Simulation summary

[r²SCAN with HSE06 band edges] ZrGa2 on ZnO(0001) (remark: this method failed its lab check): Schottky barrier height for electrons = -0.97 eV, Schottky barrier height for holes = 3.47 eV
[r²SCAN+rVV10 shifted to the HSE06 gap] Ga1 Sb1 Te3 (space group P2₁/m): n(589 nm) at 47° from c = 4.81, n (λ = 589 nm, E at 39° to a) = 5.18, refractive index for 589 nm light polarised parallel to the b-axis = 5.86
[r²SCAN+rVV10 with HSE06 band edges] cubic Tm₂O₃(110)/trigonal La₂O₃(0001) stack (remark: 4f levels left out): barrier height for holes going from Tm₂O₃ to La₂O₃ = -0.232 eV, barrier height for electrons going from La₂O₃ to Tm₂O₃ = 0.139 eV
[r²SCAN+rVV10] P63/mmc NiAs(10-10) on Fd-3m ZnAl2S4(110): minimum interfacial distance = 2.33 Å, interface dipole = -0.351 eV
[DD-r²SCANH] I2 Mg1 O2 Sr2 (space group C2/m): calculated smallest direct gap = 5.608 eV
[r2SCAN] triiron silicide (space group I4/mmm): Fe 3d PDOS at E_F (states/eV/Fe atom) = 0.42, Si 3p PDOS at E_F (states/eV/Si atom) = 0.22
[HSE06] As1 Cr1 O6 Sn1 (space group P4₂nm): max abs(m) in Cr atomic spheres = 2.45 μ_B
[r2SCAN] Ti2Mo2Rh (space group I4/mmm): unscreened free-carrier plasma energy ħω_p = 3.92 eV, minimum unscreened plasma energy over polarizations = 2.44 eV, position of the lowest plasmon resonance = 10.81 eV, α_s (opaque sample) = 37 %, luminous transmittance T_lum for a 10 nm thin film = 12 %, spectral width of the indefinite-permittivity range = 0.00 eV
[HSE06 + SOC] Ca1 Cu1 La1 S1 Se2 (space group Cmcm): thermoelectric power of the undoped crystal parallel to the a axis at 900 K = -688 μV K⁻¹, S_b (undoped, 900 K) = -221 μV K⁻¹
[HSE06] Ga4 Mn1 Se8 Zn1 (space group C2): calculated band gap E_g = 2.6 eV
[r²SCAN+U] F6 Mn1 Np1 (space group Fm3̄m): electron DOS mass m_de = 34 m0, effective density of states for electrons at T = 300 K = 5.1e+21 per cm³, energy of the next same-spin conduction band above the lowest conduction band = 0.14 eV, density-of-states mass m_d* for holes = 34 m0, effective valence band density of states (300 K) = 5.1e+21 per cm³, separation of the two highest valence bands in the VBM spin channel = 0.00 eV
[r²SCAN+U] AlVO3 (space group P-1): B/G = 2.09, longitudinal wave speed c_L = 9.36 km s⁻¹, speed of sound (transverse waves) = 5.06 km s⁻¹, average elastic wave velocity v_m = 5.65 km s⁻¹, T_Debye = 798 K, κ_min = 2.4 W/m-K
[r2SCAN] NiRhCu14 (space group Amm2): calculated band gap E_g = 0.0 eV
[r2SCAN] Y3ZrN4 (space group Cmmm), (201) surface: workfunction = 1.8 eV
[HSE06 + SOC] Bi2 O2 S3 Sr2 (space group C2/m), free carriers (electrons): peak relaxation-time-normalized power factor at 300 K = 13 ×10¹⁰ W/(m K² s), peak relaxation-time-normalized power factor at 600 K = 27 ×10¹⁰ W/(m K² s), peak relaxation-time-normalized power factor at 900 K = 36 ×10¹⁰ W/(m K² s)
[r²SCAN+rVV10] Mg(ClO₄)₂·4H₂O (space group C2/m): energy above the ground-state hull = 36 meV/atom, cohesive energy (E_coh) = 3.36 eV atom⁻¹, ρ = 2.06 g/cm3
[r²SCAN+rVV10] Nd7B8C8Te2SeS2 (space group P1): compression modulus = 108 GPa
[r2SCAN] Fe7 Ge6 Y4 (space group Im3̄m): elastic constant C11 = 170 GPa, elastic constant C12 = 55.8 GPa, elastic constant C44 = 71.5 GPa
[r2SCAN] Ba1 Ge2 Pt2 (space group C2/c): shortest Pt–Ge bond length = 2.41 Å, shortest Ba–Ge bond length = 3.45 Å
[r²SCAN+rVV10] Ba3 Bi2 Sb2 Zn2 (space group C2/m): worst-axis resistivity scaling figure of merit ρ_0 × λ = 655 ×10⁻¹⁶ Ω m²
[r²SCAN+rVV10 with HSE06 band edges] ordered Mg₀.₂Cd₀.₈Se (space group I4̄), Li-on-Mg substitution: acceptor ionization energy (0/-) = 0.29 eV, E_c − ε(0/-) = 1.65 eV
[r2SCAN] Mn4 Ni5 Si3 (space group Amm2): magnetic moment per atom = 0.0 μB/atom
[r2SCAN] K5Li2EuF10 (space group Pnma): shortest Li–F bond length = 1.79 Å, shortest Eu–F bond length = 2.28 Å, shortest K–F bond length = 2.55 Å
[r²SCAN+rVV10] Br8 Ca1 Cs3 K3 (space group R3̄m): shortest Ca–Br bond length = 2.92 Å, shortest K–Br bond length = 3.26 Å, shortest Cs–Br bond length = 3.56 Å